Calculated properties

r2SCAN+U run on Ba₂VO₄ in I4/mmm, (001) face, outermost layer BaO, subsurface VO₂ finished: local magnetic moment of the topmost V atoms = 0.77 μB
r2SCAN meta-GGA run on Rh₃GaB in P6₃/mmc finished: ωp = 4.09 eV, RMS Fermi velocity = 3.35 ×10⁵ m/s, electrical resistivity times electron MFP = 10.9 ×10⁻¹⁶ Ω m², smallest intraband plasma frequency = 3.91 eV, largest principal plasma frequency = 4.43 eV, resistivity–mean free path product along the best axis = 9.51 ×10⁻¹⁶ Ω m²
r2SCAN+rVV10 run on InGaZrBr6 in P-31c finished: Vzz at the Br nucleus = -12.3 ×10²¹ V/m², asymmetry parameter of the electric field gradient at Br = 0.87, Br quadrupolar coupling magnitude = 91.6 MHz, highest zero-field quadrupole resonance frequency of the Br nuclei = 51.3 MHz
r2SCAN meta-GGA run on Ag₂Au₂Zn₇ in Imm2 finished: formation energy = -0.11 eV per atom
r2SCAN+rVV10 with HSE06 band edges run on BaTe (100) [Fm3̄m]/NaLuS₂ (101̄4) [R3̄m] heterointerface finished: band offset VBM(BaTe) − VBM(NaLuS₂) = 0.90 eV, band offset CBM(BaTe) − CBM(NaLuS₂) = -0.30 eV
DFT (PBEsol) run on SrCuPdGa2 in I-4m2 finished: lowest optical phonon frequency at Γ (imaginary shown as negative) = 39.36 cm^-1
r2SCAN meta-GGA run on MgAlVS₄ in Imma finished: mass per unit volume = 2.87 g cm⁻³
r2SCAN+rVV10 run on TlAgBaCl6 in P312 finished: Vzz at the Tl nucleus = -0.82 ×10²¹ V/m², asymmetry parameter of the electric field gradient at Tl = 0.00, Vzz at the Ag nucleus = 0.75 ×10²¹ V/m², asymmetry parameter of the electric field gradient at Ag = 0.00, Vzz at the Ba nucleus = -0.81 ×10²¹ V/m², asymmetry parameter of the electric field gradient at Ba = 0.02
r2SCAN + spin-orbit coupling run on C12H10Br2O3 in P-1 finished: spin splitting ΔEVB = 0.00 meV, k-linear spin-splitting coefficient of the valence band = 0.00 eV Å, CB spin splitting = 0.00 meV, spin-splitting coefficient αCB = 0.00 eV Å
r2SCAN+U run on Pa₃PuO₈ in Pm3̄m finished: interband part of Im ε(ω) at a photon energy of 0.5 eV = 21, interband part of Im ε(ω) at a photon energy of 0.75 eV = 10, interband part of Im ε(ω) at a photon energy of 1 eV = 3.6, interband part of Im ε(ω) at a photon energy of 1.25 eV = 2.6, interband part of Im ε(ω) at a photon energy of 1.5 eV = 3.3, interband part of Im ε(ω) at a photon energy of 2 eV = 1.7
HSE06 hybrid DFT run on 2H-tungsten(IV) sulfide in P6₃/mmc, vacancy–tantalum complex (V_{W}–Ta_{W}) (remark: Ta_W–v_W(-3) may not be converged; another spin is within 0.1 eV) finished: μ_spin(q = -3) = 0 μB
r2SCAN meta-GGA run on ScAuSb₂ in Cm finished: ωp = 5.55 eV, RMS Fermi velocity = 8.91 ×10⁵ m/s, electrical resistivity times electron MFP = 14.8 ×10⁻¹⁶ Ω m², smallest intraband plasma frequency = 5.04 eV, largest principal plasma frequency = 5.89 eV, resistivity–mean free path product along the best axis = 12.9 ×10⁻¹⁶ Ω m²
r2SCAN+rVV10 run on RbYAuTe3 in Cmcm finished: λ at the reflectance dip = 680 nm, reflectance at the dip = 14 %
r2SCAN meta-GGA run on Zn2Ge3O8 in P4332, (210) surface, ending in O (out of 4 O) over O, half a plane of Zn, Ge2O3, 3 O (out of 4 O) and 2 Zn, from the bulk band edges finished: conduction band minimum below the vacuum level = 4.79 eV
r2SCAN+rVV10 run on K₃TlCe₂S₆ in C2/m finished: average electron effective mass = 41.00 m0
r2SCAN meta-GGA run on YMg₂Zn₁₀ in Fmmm finished: interband part of Im ε(ω) at a photon energy of 0.5 eV = 64, interband part of Im ε(ω) at a photon energy of 0.75 eV = 59, interband part of Im ε(ω) at a photon energy of 1 eV = 57, interband part of Im ε(ω) at a photon energy of 1.25 eV = 46, interband part of Im ε(ω) at a photon energy of 1.5 eV = 45, interband part of Im ε(ω) at a photon energy of 2 eV = 34
r2SCAN+U run on Mn₂ZrWO₈ in Cmmm finished: energy above the convex hull = 58 meV/atom, mass per unit volume = 6.15 g cm⁻³
HSE06 hybrid DFT run on SbGaO2Se in P4mm, +0.75% biaxial strain in the (001) plane finished: calculated smallest valence-to-conduction band gap at the same k-point = 2.521 eV, 50th-percentile optical transition energy = 5.568 eV, strain energy Es = 1.321 meV/atom, ⟨σ∥⟩ (tension positive) = 1.829 GPa
HSE06 hybrid DFT run on amorphous ZrO2, interstitial Cl, mean over sites (remark: this method missed its lab check; a learned potential made the glass; only 3 of 6 sites gave a value) finished: vertical defect level above Ev, charge state +1 to 0 = 4.85 eV, Ec − E_vert(+1→0) = 0.35 eV
TASK run on ordered In₁.₅Al₀.₅Se₃ in Cm, indium-site mercury (Hg_{In}) (4-fold site), substituted fraction x = 1/12 (remark: doubtful) finished: total spin magnetic moment of the cell = 0.982 μB
r2SCAN + spin-orbit coupling run on YVFe₁₁ in Imm2 finished: m_orb(V) for M ∥ c = -0.029 μB, V orbital magnetic moment (spin quantization axis along b) = -0.029 μB
r2SCAN+rVV10 run on KTlGa2Te3 in P2/m, (111) surface finished: surface energy γ = 0.36 J/m2
PET-OMat-S (machine-learned potential) run on Pd₂B in Pnnm, -1% [001] uniaxial strain (remark: without LO-TO splitting) finished: maximum zone-center phonon frequency (no LO-TO splitting) = 576 cm^-1
r2SCAN meta-GGA run on CuZnAl in Pnma finished: Cu 3d projected DOS at the Fermi level (states/eV per Cu atom) = 0.070, Zn 3d projected DOS at the Fermi level (states/eV per Zn atom) = 0.011, Al 3p projected DOS at the Fermi level (states/eV per Al atom) = 0.48